DFT results

With mBEEF, we obtain for Al₄FeCr₃ (P4/mmm) (remark: not the ground state) a total spin moment per formula unit of 10.48 μB.

With r2SCAN+U, we obtain for Pu₃Rb₂AsO₁₂ (P-1) a magnetic moment of 7.00 μB/formula unit.

Calculations on VSe (Cmcm) with rSCAN yield a net magnetic moment of 0.00 μB/formula unit.

Calculations on SnZnBaS₄ (Fdd2) with DFT-r2SCAN yield a magnetic moment of 0.00 μB per formula unit.

Calculations on VSnSe4 (P2/m) with r2SCAN+rVV10 (remark: another spin order may be lower) yield a total spin moment of 1.06 μB/formula unit.

Calculations on RuCa₁₆Si₇O₃₂ (P1) with DFT-r2SCAN yield a total magnetic moment of 0.00 μB per formula unit.

With DFT (LDA), we obtain for GaCdBa₂ (Fm-3m) a total magnetic moment per formula unit of 0.00 μB.

With DFT-HSE06, we obtain for Mn₃SeS₂ (Cmcm) a magnetic moment per formula unit of 0.00 μB.